Simulation summary

Sc6SiBi2 [P-62m] | r2SCAN | crystal density: 5.71 g cm⁻³